Sc3Si4Bi3 in P2/m by r2SCAN+rVV10 -> unit cell volume 1827 Å³, number of formula units Z 8
Pd5AgSe in P4/mmm by DFT (r2SCAN) -> unit cell volume (7 atoms) 113.4 Å³
ZrNH in Pnma by DFT (r2SCAN) -> unit cell volume 110.4 Å³, number of formula units Z 4
BeAl in Pm-3m by MACE-MPA-0 (machine-learned potential) -> unit cell volume 24.59 Å³, number of atoms in the cell 2, volume per atom 12.29 Å³
CsZn4Bi2As in P4/mmm by PET-OMat-S (machine-learned potential) -> unit cell volume (8 atoms) 230.9 Å³
WMo3S8 in Imm2 by PET-OMat-S+D3(BJ) (machine-learned potential) -> unit cell volume 420.7 Å³, number of formula units Z 2
LiPtBe2 in Fm-3m by DFT (r2SCAN) -> unit cell volume (Z = 4) 169.6 Å³, volume per atom 10.60 Å³
SrAuCu4 in P-6m2 by GAM -> unit cell volume 112.3 Å³, number of formula units Z 1
Pt7Pd in Fm-3m by PET-OMat-S (machine-learned potential) -> unit cell volume 498.0 Å³, number of atoms in the cell 32
IrNi5Zn6 in Cmmm by DFT (PBEsol) -> unit cell volume 284.1 Å³, number of formula units Z 2
GeSi7 in Cm by PBEsol+SOC -> unit cell volume (16 atoms) 325.4 Å³, volume per atom 20.34 Å³
Ba2SrPb2Sn4 in P-3m1 by r2SCAN+rVV10 -> unit cell volume (9 atoms) 314.6 Å³